DFT results

formula  space group  case  theory  remark  result
SrNb$_2$O$_6$  P2$_1$/c  F incorporated on the O sublattice, site 4e at 0.25 0.14 0.37  r2SCAN with HSE06 band edges  further charges may be stable  PL FWHM (300 K, hole capture, initial charge 0) 0.51 eV
Ca2GeO4  Pnma  Li on Ca's site, site 4a at 0 0 0  DD-RSH-CAM  further charges may be stable  spectral width of the emission at T = 300 K (e⁻ capture, initial q = 0) 0.80 eV
diamond-cubic Ge  Fd$\bar{3}$m  interstitial Ta atom  r2SCAN with HSE06 band edges  -  PL FWHM (300 K, hole capture, initial charge 0) 0.25 eV
Na$_3$SbO$_3$  I$\bar{4}$3m  native Sb interstitial  r2SCAN with HSE06 band edges  further charges may be stable  spectral width of the emission at T = 300 K (e⁻ capture, initial q = +1) 0.62 eV
pyrite-type RuS$_2$  Pa$\bar{3}$  Cl incorporated on the S sublattice  r2SCAN with HSE06 band edges  -  PL FWHM (300 K, hole capture, initial charge 0) 0.25 eV
Sr$_3$O(CO$_4$)  I4/mcm  Y incorporated on the Sr sublattice, site 8h at 0.18 0.68 0  r2SCAN with HSE06 band edges  -  PL FWHM (300 K, hole capture, initial charge 0) 0.66 eV
RuPSe  P2$_1$/c  I incorporated on the Se sublattice  r2SCAN with HSE06 band edges  -  PL FWHM (300 K, hole capture, initial charge 0) 0.25 eV
tetragonal AgGaS$_2$  -  Ga-on-Ag antisite defect  r2SCAN with HSE06 band edges  further charges may be stable  PL FWHM (300 K, hole capture, initial charge 0) 0.44 eV
SrGa$_2$O$_4$  P2$_1$/c  Li incorporated on the Sr sublattice, site 4e at 0.22 0.61 0.23  HSE06 hybrid DFT  -  spectral width of the emission at T = 300 K (e⁻ capture, initial q = 0) 0.80 eV
Y$_3$ScO$_6$  Ia$\bar{3}$  Sc-on-Y antisite defect  r2SCAN with HSE06 band edges  -  spectral width of the emission at T = 300 K (e⁻ capture, initial q = +1) 0.66 eV
w-AlN  -  As incorporated on the Al sublattice  r2SCAN with HSE06 band edges  -  PL FWHM (300 K, hole capture, initial charge 0) 0.70 eV
scheelite-type BaWO4  I41/a  Ta on W's site  r2SCAN with HSE06 band edges  further charges may be stable  spectral width of the emission at T = 300 K (e⁻ capture, initial q = 0) 0.62 eV
YAlTeO$_6$  P$\bar{3}$1c  Al-on-Te antisite defect  r2SCAN with HSE06 band edges  further charges may be stable  spectral width of the emission at T = 300 K (e⁻ capture, initial q = -2) 0.75 eV
Nb$_2$MoO$_8$  P1  Fe incorporated on the Nb sublattice, site 1a at 0.37 0.13 0.26  r2SCAN with HSE06 band edges  -  spectral width of the emission at T = 300 K (e⁻ capture, initial q = 0) 0.66 eV
YAG (Y$_3$Al$_5$O$_{12}$)  -  O monovacancy  r2SCAN with HSE06 band edges  further charges may be stable  PL FWHM (300 K, hole capture, initial charge +1) 0.82 eV
Cu$_{10}$Te$_4$S$_{13}$  Cm  Cl incorporated on the S sublattice, site 4b at 0.37 0.37 0.52  r2SCAN with HSE06 band edges  further charges may be stable  PL FWHM (300 K, hole capture, initial charge -1) 0.17 eV